Calculated properties

Na2 O4 Pb1 Ti1 [Cm] was studied in r2SCAN meta-GGA, where its mass per unit volume equals 4.88 g/cm³ and its cohesive energy equals 4.88 eV/atom.
When SnTe (Fm-3m) is measured, the formation enthalpy is -60.7 kJ/mol (298 K). Within r2SCAN+rVV10, SnTe [Pm-3m] is found to have a formation energy per atom of 0.0 eV/atom.